LuHOSe (P2<sub>1</sub>/m, #11) by PBEsol => cell volume V 123.8 Å³, number of atoms in the cell 8
YSiGeNbS<sub>8</sub> (I-4m2, #119) by MACE-MPA-0 (machine-learned potential) => cell volume V 539.4 Å³, number of atoms in the cell 24
Li<sub>3</sub>CoFe<sub>2</sub>O<sub>6</sub> (C2/m, #12) by r2SCAN => cell volume V (Z = 2) 208.6 Å³, volume per atom 8.690 Å³
Zr3PtS8 (R-3m) by PET-MAD-S 1.6 (machine-learned potential) => cell volume V (hexagonal axes) 823.9 Å³, number of atoms in the cell 36
CuAu-ordered InGaSb<sub>2</sub> by LAK => cell volume V 136.4 Å³, number of atoms in the cell 4
IrPd<sub>8</sub> (I4/mmm, #139) by SevenNet-0 (machine-learned potential) => cell volume V (Z = 2) 276.8 Å³
PbBi6O12 (P1) by r2SCAN => cell volume V (Z = 1) 292.2 Å³
LaNiO3 (R-3c) by r2SCAN => cell volume V (hexagonal axes) 337.8 Å³, number of formula units Z 6